TaMoPt6 (Pmm2, No. 25) | r²SCAN | absorption cross section per unit volume of a small sphere in water from 400 to 700 nm: 7.8 μm²/μm³ | absorption cross section per unit volume of a small sphere in water from 700 to 1350 nm: 3.2 μm²/μm³
ZrPt2S2Te4 (P3m1), +2.25% biaxial strain in the (0001) plane | HISS | calculated bandgap: 0.00 eV
K2LiNbO4 (C2/m, No. 12) | r²SCAN | formation energy relative to the convex hull: 7 meV atom⁻¹ | atomisation energy per atom: 5.10 eV/atom | ρ: 2.98 g/cm3
Sc3OsC4 (C2/m, No. 12) | r2SCAN with spin–orbit coupling (remark: The undoped crystal's own electrons and holes change the coefficient by 10 μV/K or more up to 10²¹ per cm³ at 300 K, up to 10²¹ at 600 K and up to 10²¹ at 900 K, and the second set's often at heavier doping and lower temperature too. Those values hang on the overlap, and on giving electrons and holes the same relaxation time. r2SCAN can close a real gap. HSE06 gives these bands no gap) | S_undoped(300 K) with DOS scattering: -10 μV/K | S_undoped(600 K) with DOS scattering: 4 μV/K | S_undoped(900 K) with DOS scattering: 16 μV/K
Y2MnO2Se2 (P-4m2, No. 115) | r2SCAN with spin–orbit coupling | magnetic anisotropy constant K: -0.13 MJ/m³ | magnetic anisotropy energy (MAE): -0.11 meV per magnetic atom
Rb2TeS2F4 (C2/m, No. 12) | HSE | calculated bandgap: 2.73 eV
Mg2Cd4SeS3Te2 (P1, No. 1) | r²SCAN | static relative permittivity: 8.9
Ca8SnN2 (Immm, No. 71) | r2SCAN+rVV10 | Bader volume averaged over Ca sites: 20.7 Å3 | Bader volume averaged over Sn sites: 62.7 Å3 | Bader volume averaged over N sites: 21.6 Å3